Calculations on La₄PSe₂S (I4/mmm) with SevenNet-l3i5 (machine-learned potential) yield a unit-cell volume of 441.0 Å³ and a number of atoms in the cell of 16.
With r2SCAN meta-GGA, we obtain for InGaZnO₄ (R3m) a unit-cell volume (hexagonal axes, 21 atoms) of 244.5 Å³.
With r2SCAN meta-GGA, we obtain for Ca₂Au₃Zn (Pmm2) a unit-cell volume of 134.0 Å³ and a number of formula units Z of 1.
With HISS, we obtain for Sr2VO3 (C2/m) a unit-cell volume (12 atoms) of 169.9 Å³.
With DFT (PBEsol), we obtain for TaSiC2 (P3m1) a unit-cell volume of 96.71 Å³ and a number of atoms in the cell of 8.
With DFT (PBEsol), we obtain for ZrAuZn₂ (F4̄3m) a unit-cell volume of 265.2 Å³ and a number of formula units Z of 4.
Calculations on Ti₃Te (Pm3̄n) with OFR2 yield a unit-cell volume of 137.0 Å³, a number of atoms in the cell of 8 and a volume per atom of 17.12 Å³.
Calculations on WMo2 (Fd-3m) with optB86b-vdW yield a unit-cell volume of 385.5 Å³ and a number of atoms in the cell of 24.
With DFT (PBEsol), we obtain for La4Ni3PtSn2 (Cm) a unit-cell volume (20 atoms) of 452.9 Å³ and a volume per atom of 22.65 Å³.
Calculations on TlSmSe₂ (R3̄m) with r²SCAN+rVV10 yield a unit-cell volume (hexagonal axes) of 354.8 Å³, a number of atoms in the cell of 12 and a volume per atom of 29.57 Å³.
Calculations on Cd₂Zn₄S₃Se₃ (Cm) with MACE-MPA-0 (machine-learned potential) yield a unit-cell volume of 572.4 Å³ and a number of atoms in the cell of 24.
With r²SCAN+rVV10, we obtain for Cu₂VS₂ (C2/m) a unit-cell volume of 1166 Å³ and a number of formula units Z of 16.
Calculations on ZrAs (Fm-3m) with DFT (PBEsol) yield a unit-cell volume of 157.8 Å³, a number of formula units Z of 4 and a volume per atom of 19.72 Å³.
With DFT (PBEsol), we obtain for Ba₂LaNbO₆ (C2/m) a unit-cell volume of 317.8 Å³ and a number of atoms in the cell of 20.
Calculations on SrOs₄Sb₁₂ (Im3̄) with r2SCAN meta-GGA yield a unit-cell volume of 826.2 Å³ and a number of formula units Z of 2.
With r2SCAN meta-GGA, we obtain for WBeB (I4₁md) a unit-cell volume (12 atoms) of 110.9 Å³.
Calculations on RuGa₂Al₄ (Cmcm) with r2SCAN meta-GGA yield a unit-cell volume of 436.5 Å³, a number of formula units Z of 4 and a volume per atom of 15.59 Å³.
With r2SCAN meta-GGA, we obtain for CaNiRh (Imma) a unit-cell volume (Z = 4) of 195.2 Å³.
Calculations on K₃P₂ (C2/c) with r²SCAN+rVV10 yield a unit-cell volume of 586.8 Å³ and a number of formula units Z of 4.
Calculations on CsCl-type CoFe with SevenNet-0 (machine-learned potential) yield a unit-cell volume of 23.05 Å³, a number of atoms in the cell of 2 and a volume per atom of 11.53 Å³.
Calculations on ordered GaP₀.₄As₀.₆ (I4̄m2) with PET-MAD-S 1.6 (machine-learned potential) yield a unit-cell volume of 434.8 Å³, a number of atoms in the cell of 20 and a volume per atom of 21.74 Å³.
Calculations on SrMg2As2 (P-3m1) with DFT (PBEsol) yield a unit-cell volume (Z = 1) of 122.7 Å³.
With r2SCAN meta-GGA, we obtain for LaScTiIr2 (I-4m2) a unit-cell volume (Z = 2) of 209.8 Å³ and a volume per atom of 20.98 Å³.
Calculations on Ba₃In₄Bi₄ (Immm) with r²SCANh yield a unit-cell volume of 787.8 Å³ and a number of atoms in the cell of 22.